Calculated properties

Na2Bi4O7 in P-1 | r²SCAN+rVV10 | volume of the unit cell (26 atoms): 478.9 Å³